formula; symmetry; theory; result
Pd2Dy5Sb; I4/mcm, no. 140; r2SCAN meta-GGA; "theoretical density 9.43 g/cm3; E_hull (compound itself excluded from the hull) 4 meV/atom; electronic density of states at the Fermi level N(E_F) 0.64 per eV per atom"
Au3Cr; Pm-3m, no. 221; GGA-PBE; "theoretical density 15.30 g/cm3; E_hull (compound itself excluded from the hull) 61 meV/atom; cohesive energy (E_coh) 3.25 eV/atom; electronic density of states at the Fermi level N(E_F) 0.42 per eV per atom"